Calculated properties

At the DFT-PBEsol level, rock-salt indium nitride shows a conventional cell volume of 99.97 Å³ and a number of atoms in the cell of 8.
According to DFT-r2SCAN, monoclinic InZr2N3 [C2/m] has a unit cell volume of 147.9 Å³ and a number of atoms in the cell of 12.
According to CHGNet 0.3.0 (machine-learned potential), orthorhombic Hg2ZnTe3 [Imm2] has a conventional cell volume (Z = 2) of 410.9 Å³ and a volume per atom of 34.24 Å³.
According to DFT-PBEsol, rutile nickel fluoride [P42/mnm] has a unit cell volume of 65.46 Å³ and a number of atoms in the cell of 6.
According to DFT-r2SCAN, trigonal Os2Ir2Pt [P3m1] has a volume of the conventional unit cell of 71.80 Å³ and a number of formula units Z of 1.
At the DFT-r2SCAN level, rhombohedral Ca2CuGa3P4 [R3m] shows a cell volume (hexagonal axes, 30 atoms) of 604.8 Å³.
At the DFT-HSE06 level, YZnPO [R-3m] shows a unit cell volume (hexagonal axes, 24 atoms) of 395.3 Å³.
At the DFT-PBEsol level, monoclinic InGeSn4Te6 [C2/m] shows a unit-cell volume of 715.0 Å³ and a number of formula units Z of 2.
According to DFT-r2SCAN, orthorhombic ordered W0.5Mo0.5O3 [Amm2] has a unit cell volume (16 atoms) of 226.2 Å³.
According to DFT-r2SCAN, orthorhombic Sr2PdAu3Ge4 [C222] has a volume of the unit cell (20 atoms) of 420.5 Å³.
According to HSE06+D3, triclinic Ga2Te5(NH2)2 [P1] has a unit cell volume (Z = 1) of 261.7 Å³.
At the DFT-PBEsol level, orthorhombic K2MgH3F [Immm] shows a cell volume (14 atoms) of 215.1 Å³.